{"formula": "Li3Fe3CrO8", "sg": "C2/m", "xc": "r²SCAN+U shifted to the HSE06 gap", "calculated absorption onset relative to the band gap [eV]": 0.22, "E_onset (direct absorption, α = 10/μm) [eV]": 2.33, "α_dir(589 nm) [per μm]": 0.00, "photovoltaic efficiency limit of a 0.5 μm film from direct optical transitions [%]": 15.7}
{"formula": "Mg12Y", "sg": "#139", "xc": "r2SCAN meta-GGA", "ρ × λ (worst axis) [×10⁻¹⁶ Ω m²]": 22.2}
{"formula": "CsPbF3(110) (Pm-3m)/CdS(11-20) (P63mc) interface", "xc": "r²SCAN+rVV10 with HSE06 band edges", "band offset VBM(film) − VBM(substrate) [eV]": 0.313}
{"formula": "RbSO2F", "sg": "P21/m", "xc": "r2SCAN meta-GGA", "main component Vzz of the EFG tensor at F [×10²¹ V/m²]": 17.0, "ηQ(F)": 0.03}
{"formula": "wurtzite BP", "case": "substitutional S impurity at the P site, in the growth that favours it most", "xc": "r²SCAN with HSE06 band edges", "remark": "further charges may be stable", "formation energy with the Fermi level at midgap [eV]": 1.49}
{"formula": "HfGe2(010) (Cmcm)/BN(110) (F-43m)", "xc": "r²SCAN+rVV10 with HSE06 band edges", "remark": "this method failed a lab check: a barrier's change between two metals on one substrate", "electron injection barrier [eV]": 2.58, "hole injection barrier [eV]": 3.21}
{"formula": "TiMgGe2O7", "sg": "#5", "xc": "BEEF-vdW", "calculated Eg [eV]": 3.48}
{"formula": "NiFe3B2", "sg": "#42", "xc": "r2SCAN meta-GGA", "optical dielectric constant (real part, 633 nm)": 1.5, "absorptive part ε2 of the complex permittivity for 633 nm light": 21}
{"formula": "Sn2Zn2BaO7", "sg": "#139", "xc": "r2SCAN meta-GGA", "calculated Eg [eV]": 1.83}
{"formula": "Sc2HoRb3Te6", "sg": "#12", "xc": "r²SCAN+rVV10", "E_f [eV atom⁻¹]": -1.53}
{"formula": "SnPb5S5Te", "sg": "#156", "xc": "rVV10", "lowest zone-centre optic mode frequency (negative when imaginary) [cm^-1]": 20.61}
{"formula": "BiZnFr", "sg": "#187", "xc": "r²SCAN+rVV10", "lightness in the CIE L*a*b* color space": 68, "CIE a*": 2, "yellowness (b*)": -4, "colour coordinate C* (CIELAB)": 5}
{"formula": "Li2HgSnF8", "sg": "Cmmm", "xc": "r2SCAN meta-GGA", "E_f [eV atom⁻¹]": -2.59}
{"formula": "TcCsO4", "sg": "#62", "xc": "HSE06 hybrid DFT", "calculated Eg [eV]": 5.06}
{"formula": "La6SbP2S3", "sg": "C2/m", "xc": "r²SCAN+rVV10", "unscreened free-electron (Drude) plasma energy [eV]": 3.50, "minimum Drude plasma frequency over polarization directions [eV]": 3.15, "lowest-energy plasmon [eV]": 1.47, "transparency bandwidth above the plasmon resonance [eV]": 0.31, "solar absorptance of an opaque sample [%]": 59, "daylight transmittance of a 10 nm film [%]": 62}
{"formula": "Au2NiCa8", "sg": "#12", "xc": "r2SCAN meta-GGA", "unscreened free-electron (Drude) plasma energy [eV]": 2.77, "minimum Drude plasma frequency over polarization directions [eV]": 2.36, "lowest-energy plasmon [eV]": 4.10, "transparency bandwidth above the plasmon resonance [eV]": 0.00, "plasmonic quality factor −ε1/ε2 at 633 nm": 1.1, "solar absorptance of an opaque sample [%]": 32}
{"formula": "C6H6Cl2N2Pt", "sg": "#14", "xc": "r²SCAN+rVV10", "calculated Eg [eV]": 2.01}
{"formula": "Ba2RhNpS6", "sg": "C2/m", "xc": "r2SCAN meta-GGA", "electron effective mass [mₑ]": 2.70}
{"formula": "γ-TaON", "xc": "r2SCAN meta-GGA", "strongest IR peak position [cm^-1]": 500, "IIR of the strongest band [km/mol]": 1981, "sum of infrared (IR) band intensities [km/mol]": 8220, "highest polar LO phonon frequency [cm^-1]": 1038}
{"formula": "Ti23RhO48", "sg": "#8", "xc": "r²SCAN+U", "bulk modulus K [GPa]": 196}
{"formula": "La2Cu2AsO2S", "sg": "P4mm", "xc": "r2SCAN meta-GGA", "S-3p N(EF) per eV per S atom": 0.15}
{"formula": "Pd2Mg2Y", "sg": "#139", "xc": "r2SCAN meta-GGA", "imaginary part of the interband dielectric function at 0.5 eV": 77, "imaginary part of the interband dielectric function at 0.75 eV": 70, "imaginary part of the interband dielectric function at 1 eV": 31, "imaginary part of the interband dielectric function at 1.25 eV": 19, "imaginary part of the interband dielectric function at 1.5 eV": 18, "imaginary part of the interband dielectric function at 2 eV": 7.6}
{"formula": "GaZn2SiAs4", "sg": "#121", "xc": "r2SCAN meta-GGA", "imaginary part of the interband dielectric function at 3 eV": 5.3, "imaginary part of the interband dielectric function at 5 eV": 13}
{"formula": "C6H16Cl4MnN2", "sg": "#11", "xc": "r²SCAN+rVV10", "largest spin magnetic moment in an atom-centered sphere [μ_B]": 4.23}
{"formula": "β-PbO2", "sg": "#136", "xc": "r2SCAN meta-GGA", "thermal pressure coefficient along the a axis at room temperature [MPa/K]": 1.6, "b-axis thermal pressure coefficient at room temperature [MPa/K]": 1.6, "thermal pressure coefficient along the c axis at room temperature [MPa/K]": 2.6}
{"formula": "BaSiO3", "sg": "R-3m", "case": "-4.5% uniaxial strain along [1-100], other dimensions held", "xc": "r2SCAN meta-GGA", "lowest zone-centre optic mode frequency (negative when imaginary) [cm^-1]": 118.1, "mean high-frequency relative permittivity": 3.694, "mean long-wavelength refractive index": 1.922, "experiment": "unstrained BaSiO3 (P212121): refractive index = 1.67"}
{"formula": "GaTe", "sg": "#166", "case": "free holes", "xc": "HSE06 with spin–orbit coupling", "maximum power factor per unit relaxation time (PF/τ) at room temperature [×10¹⁰ W/(m K² s)]": 2.8, "maximum power factor per unit relaxation time (PF/τ) at 600 K [×10¹⁰ W/(m K² s)]": 7.9, "maximum power factor per unit relaxation time (PF/τ) at 900 K [×10¹⁰ W/(m K² s)]": 14}
{"formula": "CuPt4Ta3", "sg": "#47", "xc": "r²SCAN+SOC", "mean atomic volume [Å³ per atom]": 15.5}
{"formula": "Ru3Mg4Ca4H22", "sg": "#215", "xc": "r²SCAN shifted to the HSE06 gap", "E_onset (direct absorption, α = 10/μm) [eV]": 5.18, "α_dir(589 nm) [per μm]": 0.00, "photovoltaic efficiency limit of a 0.5 μm film from direct optical transitions [%]": 0.0}
{"formula": "InAgAuY", "sg": "#216", "case": "(110) facet, 4.9 Å film", "xc": "r2SCAN meta-GGA", "work function φ [eV]": 3.81}
{"formula": "ZB InP", "case": "substitutional B impurity at the P site", "xc": "r²SCAN+rVV10 with HSE06 band edges", "remark": "further charges may be stable", "number of unpaired electrons (q = -1)": 1, "number of unpaired electrons (q = -2)": 0.00}
{"formula": "ordered Cd0.75Zn0.25Se", "sg": "#215", "case": "substitutional Li impurity at the Cd site, in the growth that favours it most", "xc": "r²SCAN+rVV10 with HSE06 band edges", "remark": "further charges may be stable", "formation energy with the Fermi level at midgap [eV]": 0.31}